Computed values

Task: estimate the r2SCAN result for LaFeGeO$_5$ [C2/c].
Answer: total spin moment 0.00 μB per formula unit

Task: estimate the PBE result for Cr$_2$Fe$_2$V$_2$Si$_5$ [Ibam] (remark: another spin order may be lower).
Answer: total spin moment 2.93 μB per formula unit

Q: What does SCAN give for NbCu7 [Fm-3m]?
A: The total spin moment is 2.00 μB per formula unit.

Task: estimate the r²SCAN+U result for K$_2$LiFeCl$_6$ [Fm$\bar{3}$m].
Answer: total spin moment 0.00 μB per formula unit

Task: estimate the PBEsol result for PtCoNi$_6$ [Pmm2] (remark: another spin order may be lower).
Answer: total spin moment 5.92 μB per formula unit

Task: estimate the r2SCAN result for Co4PtNi2 [R3m] (remark: another spin order may be lower).
Answer: total spin moment 9.14 μB per formula unit

Task: estimate the r2SCAN result for LaCuSeS [P1].
Answer: total spin moment 0.00 μB per formula unit

Q: What does r2SCAN give for CaLaAl$_4$ [F$\bar{4}$3m]?
A: The total spin moment is 0.00 μB per formula unit.

Task: estimate the r²SCAN+rVV10 result for YNi$_4$PSe$_4$ [R$\bar{3}$m] (remark: the magnetic order is undecided).
Answer: total spin moment 0.22 μB per formula unit

Task: estimate the r2SCAN result for CaTbScO$_4$ [Pnma] (remark: 4f moments left out).
Answer: total spin moment 0.00 μB per formula unit

Q: What does r²SCAN+U give for Y3MoO6 [R-3]?
A: The total spin moment is 0.00 μB per formula unit.

Q: What does PBEsol give for LaIrRhO6 [P312] (remark: not the ground state)?
A: The total spin moment is 2.73 μB per formula unit.

Task: estimate the r²SCAN+rVV10 result for Fe$_2$CoIr [Fm$\bar{3}$m].
Answer: total spin moment 9.23 μB per formula unit

Task: estimate the r²SCANh result for lithium gallium disulfide [Pna2$_1$].
Answer: total spin moment 0.00 μB per formula unit

Task: estimate the r2SCAN result for SrTbIr$_4$ [R$\bar{3}$m] (remark: 4f moments left out).
Answer: total spin moment 0.37 μB per formula unit

Q: What does PBEsol give for CoFe$_3$PtNi$_3$ [Cm] (remark: another spin order may be lower)?
A: The total spin moment is 11.75 μB per formula unit.